Task: estimate the r2SCAN result for La2MgO4 in I4/mmm.
Answer: Froehlich coupling parameter of the electron polaron 2.36, polaron binding energy E$_{pol}$ (electron) 140 meV, conduction-band polaron mass 0.92 m_e, Frohlich coupling strength for holes 5.47, E$_b$ (hole polaron) 331 meV and effective longitudinal optical phonon frequency 57 meV

Q: What does PBEsol give for Ba1 O8 Ti1 V2 in No. 164?
A: The min. optical phonon freq. at Γ (imag. as negative) is 27.02 cm⁻¹, the mean electronic dielectric constant ε$_∞$ is 4.666, the isotropically averaged refractive index n(λ → ∞) is 2.160 and the birefringence (n$_e$ − n$_o$) is -0.161.

Q: What does r2SCAN give for Cu8 Ge3 in No. 12?
A: The 400–700 nm absorption cross section per volume of a sphere in water in the small-particle limit is 20 μm²/μm³ and the 700–1350 nm absorption cross section per volume of a sphere in water in the small-particle limit is 2.5 μm²/μm³.

Q: What does HSE06 give for a (101)-oriented surface of B4 Mg1 in No. 62 (outermost layer B, subsurface Mg, from the bulk band edges)?
A: The conduction band minimum below the vacuum level is 1.92 eV.

Task: estimate the r2SCAN result for SrRh6SiSb3 in P-6m2.
Answer: elastic stiffness C11 256 GPa, elastic stiffness C12 115 GPa, elastic stiffness C13 125 GPa, elastic stiffness C33 238 GPa and elastic stiffness C44 85.5 GPa

Q: What does HSE06 give for Al2 Co1 Fe1 Ir2 Nb2 in No. 115?
A: The largest atomic spin magnetic moment is 2.893 Bohr magnetons.

Task: estimate the PET-MAD-S 1.6 (machine-learned potential) result for Hg3 S1 Se2 in No. 156 (-2.4% uniaxial strain along [11-20]).
Answer: min. optical phonon freq. at Γ (imag. as negative) 14.69 cm⁻¹

Q: What does PBEsol+U give for Ba4AgF10 in R-3m?
A: The frequency of the most intense IR-active phonon is 184 cm⁻¹, the intensity of the strongest infrared line is 1213 km/mol, the infrared intensity sum is 3378 km/mol and the highest polar longitudinal optical phonon frequency is 448 cm⁻¹.

Q: What does r2SCAN give for Rh3 Zn2 Zr2 in No. 12?
A: The elastic stiffness C46 is -2.0 GPa.

Q: What does PBEsol+DMFT give for Ag1 In1 Mg1 Ni1 in No. 111?
A: The largest screened d-shell local moment in the paramagnetic phase is 0.104 Bohr magnetons, the maximum instantaneous local moment of a d shell is 0.927 Bohr magnetons and the quasiparticle mass enhancement 1/Z is 1.231.

Q: What does r2SCAN give for Ni1 Ru1 Y2 in No. 225?
A: The magnetization M is 0.09 μB per atom.

Task: estimate the r2SCAN + SOC result for Ag2 Ge1 S1 Te2 in No. 36 (remark: The undoped crystal's own electrons and holes change the coefficient by 10 μV/K or more up to 10¹⁸ per cm³ at 300 K, up to 10¹⁹ at 600 K and up to 10²⁰ at 900 K, and the second set's often at heavier doping and lower temperature too. Those values, of which some even have their sign reversed, hang on the gap, and on giving electrons and holes the same relaxation time. r2SCAN usually makes a gap too narrow. HSE06 gives these bands a gap of 0.62 eV).
Answer: S (undoped, τ ∝ 1/DOS, 300 K) -352 μV/K, S (undoped, τ ∝ 1/DOS, 600 K) -183 μV/K and S (undoped, τ ∝ 1/DOS, 900 K) -136 μV/K

Q: What does r2SCAN+rVV10 give for C$_{10}$H$_{10}$N$_5$O$_6$V in No. 2?
A: The energy separation between the two highest valence bands is 0.00 eV.

Q: What does r2SCAN give for Cd1 Ge2 P4 Sn1 in No. 82?
A: The ΔH$_f$ is 0.05 eV per atom.

Task: estimate the r2SCAN + SOC result for holes in β-Cd$_3$TeO$_6$ (remark: The undoped crystal's own electrons and holes change the coefficient by 10 μV/K or more up to 10¹⁸ per cm³ at 900 K, and the second set's often at heavier doping and lower temperature too. Those values hang on the gap, and on giving electrons and holes the same relaxation time. r2SCAN usually makes a gap too narrow. HSE06 gives these bands a gap of 2.44 eV).
Answer: Seebeck coefficient at room temperature and a carrier concentration of 1e+18 cm⁻³ 765 μV/K, Seebeck coefficient at room temperature and a carrier concentration of 1e+19 cm⁻³ 567 μV/K, Seebeck coefficient at room temperature and a carrier concentration of 1e+20 cm⁻³ 368 μV/K and Seebeck coefficient at room temperature and a carrier concentration of 1e+21 cm⁻³ 171 μV/K

Task: estimate the r2SCAN result for Ir1 O3 Sr1 in No. 167.
Answer: worst-axis resistivity scaling figure of merit ρ$_0$ × λ 29.3 ×10⁻¹⁶ Ω m² and spin polarization P of the electric current -99 %

Task: estimate the r2SCAN result for O8 Ru3 V1 in No. 12 (at 5 GPa).
Answer: density of electronic states g(E) within roughly 0.4 eV on either side of the Fermi level 0.580 states/eV per atom

Task: estimate the HSE06 result for Mg1 S1 Se2 Zn2 in No. 156.
Answer: calculated lowest direct bandgap 1.500 eV

Q: What does r2SCAN + SOC give for holes in Ba3Ta2S8 in P2/m (remark: The undoped crystal's own electrons and holes change the coefficient by 10 μV/K or more up to 10¹⁸ per cm³ at 900 K, and the second set's often at heavier doping and lower temperature too. Those values hang on the gap, and on giving electrons and holes the same relaxation time. r2SCAN usually makes a gap too narrow. HSE06 gives these bands a gap of 1.36 eV)?
A: The peak thermoelectric power factor per relaxation time at room temperature is 3.9 ×10¹⁰ W/(m K² s), the peak thermoelectric power factor per relaxation time at 600 K is 7.7 ×10¹⁰ W/(m K² s) and the peak thermoelectric power factor per relaxation time at 900 K is 14 ×10¹⁰ W/(m K² s).

Q: What does PET-MAD-S 1.6 (machine-learned potential) give for Al1 As3 Bi1 Ga3 in No. 160?
A: The bulk modulus is 58 GPa.

Q: What does r2SCAN give for As1 Ca2 P1 Zn1 in No. 36 (remark: signs depend on the cell's orientation)?
A: The Pockels coefficient r$_{23}$ is 1.26 pm/V, the Pockels coefficient r$_{33}$ is 1.10 pm/V, the Pockels coefficient r$_{13}$ is 0.47 pm/V, the Pockels coefficient r$_{51}$ is -0.22 pm/V and the Pockels coefficient r$_{42}$ is 0.12 pm/V.

Q: What does r2SCAN shifted to the HSE06 gap give for ordered Mg$_{0.25}$Zn$_{0.75}$S in No. 215?
A: The photon energy hν at the 10 per micron onset of direct absorption is 4.65 eV, the α$_{dir}$(589 nm) is 0.00 per μm and the η$_{max}$ of an ideal 0.5 μm thick solar cell (direct transitions only) is 0.9 %.

Task: estimate the rigid-ion Morse (force field) result for pyrite-type SnO2 in Pa-3 (+2.25% shear strain between [110] and [001]).
Answer: E(ε) − E(0) 2.139 meV atom⁻¹ and shear stress τ 2.734 GPa

Task: estimate the r2SCAN result for Ga2 Ge1 Y5 in No. 140.
Answer: absorptive part of the interband relative permittivity at 3 eV 8.2 and absorptive part of the interband relative permittivity at 5 eV 8.1

Q: What does r2SCAN+U give for Cr1 Fe3 Ni2 O24 P6 in No. 146?
A: The 3p orbital population per P atom (occupied states) is 1.0, the occupied P 3p band centre relative to the VBM is -5.22 eV, the 2p orbital population per O atom (occupied states) is 5.1 and the occupied O 2p band centre relative to the VBM is -3.06 eV.

Task: estimate the r2SCAN result for DyNiBi in F-43m.
Answer: Dy-projected mean phonon frequency 112 cm⁻¹, Ni-projected mean phonon frequency 153 cm⁻¹ and Bi-projected mean phonon frequency 101 cm⁻¹

Q: What does HSE06 give for N$_\text{i}$ in non-crystalline Ta$_{28.57}$O$_{71.43}$ (at.%) (remark: this method failed its lab check; a learned potential made the glass; often metastable)?
A: The standard deviation of the thermodynamic transition level ε(-1/-2) with respect to the VBM, over sites is 0.14 eV.

Q: What does r2SCAN+rVV10 give for TiTa2Se6 in C2/m?
A: The mean Ti Bader volume is 9.6 Å3, the mean Ta Bader volume is 13.4 Å3 and the mean Se Bader volume is 27.9 Å3.

Q: What does r2SCAN+rVV10 give for C$_4$H$_4$Br$_2$CuN$_8$O$_6$ in No. 14?
A: The nearest-neighbour C–H distance is 1.08 Å, the nearest-neighbour N–N distance is 1.24 Å, the nearest-neighbour C–N distance is 1.30 Å, the nearest-neighbour O–Br distance is 1.64 Å and the nearest-neighbour Cu–N distance is 1.95 Å.

Task: estimate the r2SCAN result for BaRh2SnGe in I4mm.
Answer: 5p orbital population per Ba atom (occupied states) 6.0, barycentre of the filled part of the Ba 5p band referenced to the Fermi energy -13.86 eV, 4d orbital population per Rh atom (occupied states) 8.5, barycentre of the filled part of the Rh 4d band referenced to the Fermi energy -2.71 eV, 5s orbital population per Sn atom (occupied states) 1.5 and barycentre of the filled part of the Sn 5s band referenced to the Fermi energy -7.68 eV

Task: estimate the r2SCAN result for BaLa2O4 in Cmcm (+1.5% uniaxial strain along [100]).
Answer: electron effective mass 0.77 m_e

Task: estimate the r2SCAN+rVV10 with HSE06 band edges result for Zn$_\text{Te}$ in ordered Mg$_{0.5}$Zn$_{0.5}$Te in No. 115.
Answer: zero-phonon line for electron capture in charge state +1 1.31 eV, relaxation energy E$_{rel}$ (electron capture, initial charge +1) 0.47 eV, average phonon energy for electron capture in charge state +1 17 meV, lower bound to the Huang-Rhys S factor for electron capture at a centre in charge state +1 27.4, classical electron capture barrier ΔE$_b$ (initial charge +1) 0.38 eV and PL peak position for radiative electron capture by the +1 charge state 0.84 eV